DFT results

BaRh5As3 [Cmcm]; DFT-r2SCAN; average net Bader charge per Ba atom: 1.32 e; average net Bader charge per Rh atom: -0.21 e; average net Bader charge per As atom: -0.09 e
Li2MnFe(BO3)2 [Cc]; r²SCAN+U; convex hull distance ΔE_hull: 2 meV/atom; mass per unit volume: 3.39 g/cm^3